DFT results

According to r2SCAN+rVV10, Ba4Gd2Cd3S10 [Cmc2_1] has a B0 of 52 GPa.